DFT results

## SrSF [No. 64], H interstitial defect
r2SCAN with HSE06 band edges results
(0/−) acceptor level above the valence band: 0.70 eV
(0/−) acceptor level below the conduction band: 2.03 eV